Calculated properties

Q: What does PBE+D4 give for CdMgS2 [R3m]?
A: The cell volume (hexagonal axes) is 284.4 Å³, the number of formula units Z is 3 and the volume per atom is 23.70 Å³.

Task: estimate the MACE-MPA-0 (machine-learned potential) result for Nb3CON [Imm2] (remark: doubtful: it relaxed to a cell whose proportions differ from the given one's by over 8%).
Answer: volume of the conventional unit cell 281.5 Å³ and number of formula units Z 4

Q: What does GGA-PBEsol give for GaAlAs2 [P3m1]?
A: The cell volume V is 91.29 Å³, the number of formula units Z is 1 and the volume per atom is 22.82 Å³.

Task: estimate the DFT-LDA result for KAgO [I4/mmm].
Answer: conventional cell volume 489.3 Å³ and number of atoms in the cell 24

Q: What does SCAN give for Pt3Si [Pm-3m]?
A: The unit cell volume is 56.42 Å³ and the number of atoms in the cell is 4.

Task: estimate the r²SCAN result for alpha-silicon nitride [P31c].
Answer: conventional cell volume (28 atoms) 292.6 Å³ and volume per atom 10.45 Å³

Task: estimate the r²SCAN result for V4S5 [C2/m].
Answer: volume of the unit cell (36 atoms) 631.4 Å³

Q: What does GGA-PBE give for SnGeSi [Cm]?
A: The unit cell volume is 315.7 Å³ and the number of formula units Z is 4.

Task: estimate the r²SCAN result for Y2NaAgS4 [Pm].
Answer: unit cell volume 188.8 Å³ and number of atoms in the cell 8

Task: estimate the SevenNet-0 (machine-learned potential) result for VCr2Ta3C6 [P3].
Answer: volume of the unit cell (Z = 1) 127.9 Å³

Task: estimate the DFT-LDA result for Al2SiO5 [Cmcm].
Answer: unit cell volume (Z = 4) 290.7 Å³

Task: estimate the PET-MAD-S 1.6 (machine-learned potential) result for GeSi5C6 [P3m1].
Answer: cell volume 127.4 Å³ and number of formula units Z 1

Task: estimate the rigid-ion Morse (force field) result for MgZn5O6 [P31m].
Answer: unit cell volume 140.4 Å³ and number of formula units Z 1

Q: What does r²SCAN give for LaCo2Zn5 [Immm]?
A: The volume of the conventional unit cell (Z = 2) is 256.9 Å³ and the volume per atom is 16.06 Å³.

Q: What does r2SCAN+rVV10 give for Sc4Cr5MoO24 [P21212]?
A: The volume of the conventional unit cell is 1088 Å³ and the number of atoms in the cell is 68.

Q: What does r2SCAN+U give for BaYb2CuO5 [Pnma]?
A: The unit cell volume is 477.0 Å³ and the number of formula units Z is 4.